DFT results

## NbAu2 [P6/mmm], element: Au
PBEsol, harmonic, at constant volume results
harmonic Cv(298 K) from PBEsol: 72.0 J/(mol K)

## TiNiB [Cmcm]
PBEsol, harmonic, at constant volume results
harmonic Cv(298 K) from PBEsol: 57.6 J/(mol K)

## Cu2NiMnO6 [R3]
PBEsol, harmonic, at constant volume results
harmonic Cv(298 K) from PBEsol: 194 J/(mol K)

## SnMo6S8 Chevrel phase
PBEsol, harmonic, at constant volume results
harmonic Cv(298 K) from PBEsol: 332 J/(mol K)

## GdMnOsH6 [F-43m], element: H
PBEsol, harmonic, at constant volume results
harmonic Cv(298 K) from PBEsol: 125.1 J/(mol K)

## NaLi2S [P-3m1], element: Na, at: M
PBEsol, harmonic, at constant volume results
harmonic Cv(298 K) from PBEsol: 87.6 J/(mol K)

## Li2TaP2 [P-3m1]
PBEsol, harmonic, at constant volume results
harmonic Cv(298 K) from PBEsol: 104.0 J/(mol K)

## SrPd3Zn2 [P6/mmm], at: L
PBEsol, harmonic, at constant volume results
harmonic Cv(298 K) from PBEsol: 143.4 J/(mol K)